Calculated properties

LiTl2PSe4 in I-4 was studied in r2SCAN+rVV10, where its energy above the convex hull equals 44 meV per atom, its atomisation energy per atom equals 3.11 eV/atom, its ρ_calc equals 5.84 g/cm³ and its energy of formation including the spin-orbit interaction equals -0.489 eV/atom.

Within DFT-HSE06, hexagonal FeInO3 in P6_3/mmc is found to have an E_f of -1.69 eV/atom.

Within DFT (LDA), SrGa2 in P6/mmm is found to have a D(E) averaged from about 0.2 eV below to about 0.2 eV above E_F of 0.451 states/eV per atom and an average v_F of 5.449 10⁵ m/s.

ErBi2O4I in P4/mmm (evaluated at temperature T = 600 K) was studied in DFT-r2SCAN, where its lattice component of thermal conductivity (κ_l) equals 2.5 W/(m·K), its isotopically pure κ_ph equals 2.5 W/(m·K), its polycrystalline lattice thermal conductivity (100 nm grain size) equals 2.2 W/(m·K), its lattice thermal diffusivity equals 1.2 mm²/s, its volumetric heat capacity at constant volume equals 2.18 MJ/(m³ K) and its specific-heat-weighted anharmonic phonon linewidth in percent of frequency equals 7.3.

SrVP in P4/nmm was studied in r2SCAN+rVV10, where its logarithmic volume derivative of the magnetic moment equals 2.20 and its K equals 38.2 GPa.

Within DFT-r2SCAN, VMnAl in I4mm is found to have an average Bader volume of V of 12.6 Å3, an average Bader volume of Mn of 15.6 Å3 and an average Bader volume of Al of 13.6 Å3.

Within OFR2, Sr2Zn4GeSi3 in P-4m2 is found to have a D(E) averaged from about 0.2 eV below to about 0.2 eV above E_F of 0.194 states/eV per atom.

Within DFT-r2SCAN, monoclinic CuF2(100) surface is found to have a surface ionization potential (IP) of 7.36 eV.